Task: estimate the r²SCAN result for Ca₄Ga₂Ge₅ in P2/m, monoclinic.
Answer: mean imaginary dielectric constant ε₂ due to interband transitions at wavelengths of 800 to 2500 nm 23

Q: What does r²SCAN give for Cr₅Ir in Cmmm, orthorhombic?
A: The mean imaginary dielectric constant ε₂ due to interband transitions at wavelengths of 800 to 2500 nm is 32.

Task: estimate the r²SCAN result for Ba₂NiSi₃ in P-62m, hexagonal.
Answer: mean imaginary dielectric constant ε₂ due to interband transitions at wavelengths of 800 to 2500 nm 15

Q: What does r²SCAN give for Ta3Mo2Rh in Cmmm?
A: The mean imaginary dielectric constant ε₂ due to interband transitions at wavelengths of 800 to 2500 nm is 45.